First-principles data

Compound; Symmetry; Functional; Shear modulus G [GPa]; Elastic modulus (E) [GPa]; Poisson ratio (ν); ρ [g/cc]; Bulk modulus B [GPa]; Universal anisotropy
MgZr2Ir2; Immm, #71; r²SCAN; 43.1; 119; 0.37; 10.6; 157; 1.7